Calculated properties

compound	symmetry	theory	intralayer hole effective mass [mₑ]	effective hole mass for density of states calculations [mₑ]	effective density of states at the valence band edge at room temperature [per cm³]	VB1–VB2 splitting in the spin channel of the VBM [eV]	depth of the opposite-spin valence-band top below the VBM [eV]
MnSnF₄	#5	r²SCAN+U+rVV10	3.6	4.9	2.7e+20	0.05	0.07
C₂H₁₀F₁₀N₂Np₂	#15	r²SCAN+rVV10	13	10	8.4e+20	0.00	2.63